Simulation summary

compound  symmetry  method  remark  thermoelectric power of the undoped crystal at 300 K [μV K⁻¹]  thermoelectric power of the undoped crystal at 600 K [μV K⁻¹]  thermoelectric power of the undoped crystal at 900 K [μV K⁻¹]
ZrScCuSe4  No. 74  r²SCAN+SOC  The undoped crystal's own electrons and holes change the coefficient by 10 μV/K or more up to 10¹⁹ per cm³ at 300 K, up to 10²⁰ at 600 K and up to 10²⁰ at 900 K, and the second set's often at heavier doping and lower temperature too. Those values, of which some even have their sign reversed, hang on the overlap, and on giving electrons and holes the same relaxation time. r2SCAN can close a real gap. HSE06 gives these bands a gap of 0.31 eV  -16  -1  2